| Compound | Space group | Theory | Result |
|---|---|---|---|
| hexagonal Ca3Cu3AsPSb | P-62c, No. 190 | DFT (r2SCAN) | volume of the unit cell 348.4 Å³; number of atoms in the cell 18 |
| tetragonal Rb2PdHgI6 | I4/mmm, No. 139 | PET-OMat-S (machine-learned potential) | volume of the unit cell (20 atoms) 873.3 Å³ |
| trigonal Pb3SiSe | P3m1, No. 156 | vdW-DF-cx | volume of the unit cell 147.0 Å³; number of atoms in the cell 5 |
| rock salt tantalum carbide | - | DFT-PBE | volume of the unit cell 89.84 Å³; number of formula units Z 4 |
| NaCl | R3m | DFT (r2SCAN) | volume of the unit cell (hexagonal axes) 696.5 Å³; number of formula units Z 12 |
| BaYSe2H | P4/mmm | SG4 | volume of the unit cell (5 atoms) 127.6 Å³; volume per atom 25.52 Å³ |
| tetragonal WSi2 | I4/mmm | DFT (r2SCAN) | volume of the unit cell (Z = 2) 80.52 Å³; volume per atom 13.42 Å³ |
| rhombohedral Pd5InSn | R3m, No. 160 | PET-MAD-S 1.6 (machine-learned potential) | volume of the unit cell (hexagonal axes, 21 atoms) 367.6 Å³ |
| trigonal HfSn2S6 | P-3m1, No. 164 | r²SCAN+rVV10 | volume of the unit cell (9 atoms) 205.6 Å³ |
| tetragonal strontium titanate (SrTiO3) | I4cm, No. 108 | DFT (r2SCAN) | volume of the unit cell 238.8 Å³; number of atoms in the cell 20; volume per atom 11.94 Å³ |
| tetragonal ScZrTi2As2 | I4mm, No. 107 | MACE-MPA-0 (machine-learned potential) | volume of the unit cell (Z = 2) 211.3 Å³ |
| rhombohedral W3SeO12 | R-3, No. 148 | SevenNet-l3i5 (machine-learned potential) | volume of the unit cell (hexagonal axes, 48 atoms) 604.8 Å³ |